Calculated properties

According to r²SCAN, monoclinic CaC2 (calcium carbide) [C2/m] has a unit cell volume (Z = 2) of 95.58 Å³ and a volume per atom of 15.93 Å³.